Calculated properties

Q: What does r²SCAN+rVV10 give for a configurationally random alloy of AgGa0.9In0.1Te2 (I-42d)?
A: The mean nearest neighbour distances (In–Te) is 2.79 Å and the mean nearest neighbour distances (Ga–Te) is 2.63 Å.

Q: What does r²SCAN give for Cu2AuZn3 (Cmmm)?
A: The unscreened plasma energy of free electrons is 8.81 eV, the least unscreened plasma energy over polarisations is 8.65 eV, the lowest plasmon is 11.40 eV, the plasmonic quality −ε1/ε2 at 633 nm is 1.3, the sunlight absorbed by an opaque piece is 19 % and the daylight through a 10 nm film is 33 %.

Q: What does WC give for Ge5Si4C (Imm2) (+1% biaxial strain in (001), no Poisson relaxation)?
A: The density of states within about 0.2 eV of the Fermi level is 0.095 states/eV per atom.

Q: What does r²SCAN give for Ti2NbCu (P4/mmm)?
A: The states at the Fermi level per eV per atom of its element (Ti 3d) is 1.24, the states at the Fermi level per eV per atom of its element (Nb 4d) is 0.88 and the states at the Fermi level per eV per atom of its element (Cu 3d) is 0.18.

Task: estimate the HSE06 result for GaAl2P3 (Cc) (+1% uniaxial strain along [100]).
Answer: mean electron mass 0.33 electron masses

Task: estimate the HSE06 result for ordered Mg0.5Zn0.5PbSe2 (I-4).
Answer: volume 31.4 Å³ per atom

Task: estimate the r²SCAN+U result for titanium dioxide-II (Pbcn).
Answer: density 4.31 g/cm³ and energy above competing phases 6 meV/atom
In experiments on it, the density is 4.33 g/cm³ (columbite TiO2-II).

Q: What does r²SCAN give for Ni2Pt (Pnma)?
A: The mean Bader charge (Ni) is 0.29 e and the mean Bader charge (Pt) is -0.57 e.

Q: What does PBE0 give for the O–N complex (O(N)–N(O)) in disilicon dinitride oxide (Cmc21)?
A: The binding energy (positive if they attract) (N_O(0) + O_N(+1) → N_O–O_N(+1)) is 0.05 eV, the binding energy (positive if they attract) (N_O(-1) + O_N(+1) → N_O–O_N(0)) is 1.05 eV and the binding energy (positive if they attract) (N_O(-1) + O_N(-1) → N_O–O_N(-2)) is 0.12 eV.

Q: What does r²SCAN give for Zr3FeCo8 (P-4m2)?
A: The density is 8.28 g/cm³, the energy above competing phases is 52 meV/atom, the cohesive energy is 5.14 eV/atom and the states at Fermi level is 0.69 per eV per atom.

Q: What does r²SCAN+rVV10 with HSE06 band edges give for a rhombohedral Ga2O3(0001)/rhombohedral ZnGeO3(0001) junction?
A: The valence offset (film less substrate) is 0.41 eV and the conduction offset (film less substrate) is 0.58 eV.

Task: estimate the r²SCAN with HSE06 band edges result for a F-on-O antisite defect (F(O)) in Sc(TeO3)F (Pnna) (atomic position 8e: 0.06, 0.55, 0.59).
Answer: unpaired electrons (charge +1) 0.00, unpaired electrons (charge 0) 1 and unpaired electrons (charge -1) 0.00